Computed values

Within r2SCAN, Ca2Au3InAl4 [P-4m2, tetragonal] is found to have a unit-cell volume (10 atoms) of 207.4 Å³ and a volume per atom of 20.74 Å³.
Within r2SCAN, LiBiO2 [R-3m] is found to have a unit cell volume (hexagonal axes, 12 atoms) of 160.6 Å³ and a volume per atom of 13.38 Å³.